Formula  Space group  Theory  Remark  Result
Ba-Sr-Cd-Hg compound BaSrCd3Hg  R3m  PET-OMAD-S (machine-learned potential)  -  unit cell volume (hexagonal axes, 18 atoms) 496.4 Å³; volume per atom 27.58 Å³
hafnium tantalum tungsten nitride (Hf2TaW2N5)  P3m1  DFT-r2SCAN  -  unit cell volume 109.3 Å³; number of atoms in the cell 10
Ag-Cu-Al compound Ag3CuAl2  P3m1  DFT-HSE06  -  unit cell volume 97.79 Å³; number of atoms in the cell 6
potassium iron lead oxide (KFePb2O6)  R3  r²SCAN+rVV10  not the ground state  unit cell volume (hexagonal axes, Z = 3) 430.0 Å³; volume per atom 14.33 Å³
Cu2SSnTe3Zn  Cm  r²SCAN+rVV10  -  unit cell volume (16 atoms) 413.0 Å³
Sc-Tl-Ga compound Sc5TlGa2  I4/mcm  DFT-r2SCAN  -  unit cell volume (32 atoms) 698.6 Å³; volume per atom 21.83 Å³
CdSTe2Zn2  Imm2  PET-OMAD-S (machine-learned potential)  -  unit cell volume (12 atoms) 321.2 Å³
strontium iron tin oxide (Sr2FeSnO6)  I4/m  r²SCAN+U  -  unit cell volume 248.6 Å³; number of atoms in the cell 20